[GGA-PBE] B2 RuAl in Pm-3m: cell volume V = 27.09 Å³, number of formula units Z = 1, volume per atom = 13.54 Å³